[PET-OMAD-S (machine-learned potential)] GaB2Sb3 (P3m1): conventional cell volume = 125.6 Å³, number of formula units Z = 1
[MACE-MPA-0 (machine-learned potential)] Mn3CuN (P-4m2) (remark: doubtful): conventional cell volume (5 atoms) = 55.45 Å³, volume per atom = 11.09 Å³
[GGA-PBEsol] Ti2MoWAg6Al6 (Fmmm): conventional cell volume = 1018 Å³, number of formula units Z = 4
[PET-MAD-S 1.6 (machine-learned potential)] In4GaBi5 (R3m): conventional cell volume (hexagonal axes) = 1114 Å³, number of atoms in the cell = 30